Computed values

| formula | space group | system | theory | remark | result |
|---|---|---|---|---|---|
| In2Al2PSb2As | C2, no. 5 | - | SCAN | - | calculated smallest direct gap 1.002 eV |
| BaAg2O2 | I4_1/amd, no. 141 | - | DFT (r2SCAN) | - | field gradient Vzz (Ag) -21.6 ×10²¹ V/m²; field gradient's asymmetry (Ag) 0.47; field gradient Vzz (Ba) -13.8 ×10²¹ V/m²; field gradient's asymmetry (Ba) 0.00; quadrupole coupling size (Ba) 78.7 MHz; highest NQR line (Ba) 39.4 MHz |
| ZrAuGa | F-43m | temperature: 300, mass of: Ga, mass: 204.0 | Boltzmann equation in r2SCAN, with Ga's mass set to 204 | - | mean lattice thermal conductivity at 300 K by the Boltzmann equation in r2SCAN, with one element's mass changed 15.48 W/(m K); lattice thermal conductivity in its best direction at 300 K by the Boltzmann equation in r2SCAN, with one element's mass changed 15.48 W/(m K); lattice thermal conductivity in its worst direction at 300 K by the Boltzmann equation in r2SCAN, with one element's mass changed 15.48 W/(m K); ratio of the best direction's lattice thermal conductivity to the worst's at 300 K by the Boltzmann equation in r2SCAN, with one element's mass changed 1.00; mean lattice thermal conductivity with one isotope of each element at 300 K by the Boltzmann equation in r2SCAN, with one element's mass changed 16.03 W/(m K); mean width of the phonons, as a share of their frequency, at 300 K by the Boltzmann equation in r2SCAN, with one element's mass changed 0.49 % |
| AgCu7Ir8Re8S32(100) | I-42m, no. 121 | - | DFT (r2SCAN) | - | surface ionization energy 4.76 eV |
| strontium orthotellurate | R-3, no. 148 | - | DFT (r2SCAN) | - | energy above hull 20 meV/atom; cohesive energy 5.01 eV/atom; density 5.39 g/cm³; formation energy with spin-orbit coupling -2.531 eV/atom |
| CoPt3Ni2Si6 | P4mm, no. 99 | iron on the nickel site (FeNi) (site 1 of 2), 1/8 substitution | hybrid DFT (HSE06) | - | substitution energy 1.59 eV |
| VPd11(010) | Cmmm, no. 65 | film thickness 5.8 Å | DFT (r2SCAN) | - | density of states within about 0.2 eV of the Fermi level 1.218 states/eV per atom |
| C12H15O2S4Sb | P-1 | 121Sb Mössbauer spectrum | r2SCAN+rVV10 | - | isomer shift against InSb (Sb) -3.89 mm/s; quadrupole coupling (Sb) 20.10 mm/s; field gradient Vzz (Sb) -45.8 ×10²¹ V/m²; field gradient's asymmetry (Sb) 0.29 |
| LiMnP2S6 | C2/c, no. 15 | - | r2SCAN+rVV10 | - | electron mass (at 7° from [10−1]) 4.2 m_e; electron mass (along b) 8.3 m_e; electron mass (at 23° from the normal to the bc plane) 37 m_e |
| Ti2CS(0001) | P6_3/mmc, no. 194 | top layer half a layer of S, then Ti | DFT (r2SCAN) | - | tensile surface stress averaged over directions 1.8 N/m |
| SrBi2O(BO3)2 | P6_3/m, no. 176 | - | r2SCAN+rVV10 | - | distance to the next valence band 0.04 eV |
| In2Ge2O7 | Fd-3m | - | DFT (PBEsol) | - | formation energy -1.71 eV/atom |
| TlPt2Se3 | P-3m1, no. 164 | - | r2SCAN shifted to the HSE06 gap | - | refractive index at long wavelengths 3.93; electronic permittivity 15.4; refractive index at 589 nm 4.22; birefringence at long wavelengths 0.148; birefringence at 589 nm 1.774; onset of direct absorption at 1 per μm 1.13 eV |
| LiTaO2 | P6_3/mmc, no. 194 | - | DFT (r2SCAN) | - | nearest neighbours (Li–O) 2.11 Å; nearest neighbours (Ta–O) 2.14 Å |
| Rb2CuNiCl6 | I4/mmm | - | r2SCAN+U | - | density 3.52 g/cm³ |
| AcHIBr | R3m, no. 160 | - | r2SCAN+rVV10 | - | field gradient Vzz (Ac) 18.0 ×10²¹ V/m²; field gradient's asymmetry (Ac) 0.00; field gradient Vzz (H) -0.33 ×10²¹ V/m²; field gradient's asymmetry (H) 0.00; quadrupole coupling size (H) 0.023 MHz; highest NQR line (H) 0.017 MHz |
| ThOHI | R-3m, no. 166 | - | HSE06+D3(BJ) | without LO-TO splitting | highest zone-center phonon 1295 cm-1 |
| La5YAu4In2 | I4mm, no. 107 | using the La5YAu4Ag2 cell parameters | HSEsol | doubtful: the average over energy may be far from the value at the Fermi level itself, and can even change the other way | density of states within about 0.4 eV of the Fermi level 0.638 states/eV per atom |
| Ag3SbO4 | P4_122, no. 91 | - | DFT (r2SCAN) | - | nearest neighbours (Sb–O) 1.97 Å; nearest neighbours (Ag–O) 2.15 Å |
| SrSiTeO6 | P312, no. 149 | valence-band holes | HSE06+SOC | The holes are so heavy that they may hop rather than move in bands, which the calculation assumes | highest power factor over relaxation time (300 K) 22 ×10¹⁰ W/(m K² s); highest power factor over relaxation time (600 K) 22 ×10¹⁰ W/(m K² s); highest power factor over relaxation time (900 K) 20 ×10¹⁰ W/(m K² s) |
| Nb2MoRu | Fm-3m, no. 225 | - | DFT (r2SCAN) | - | elastic constant (C11) 454 GPa; elastic constant (C12) 134 GPa; elastic constant (C44) 82.5 GPa |
| SnGeSi | C2/m, no. 12 | under biaxial strain of -0.8% in the (100) plane | DFT (PBEsol) | - | lowest optical phonon at the zone centre (negative if imaginary) 51.34 cm⁻¹ |
| Nb2Rh3Pt | Cmmm, no. 65 | - | DFT (r2SCAN) | - | absorption of a small sphere in water (400 to 700 nm) 7.7 μm²/μm³; absorption of a small sphere in water (700 to 1350 nm) 2.9 μm²/μm³ |
| YAsTe | Pnma, no. 62 | T = 600 K | r2SCAN+rVV10 | - | frequency below which heat is carried in 100 nm grains (50%) 69 cm-1; frequency below which heat is carried in 100 nm grains (90%) 132 cm-1 |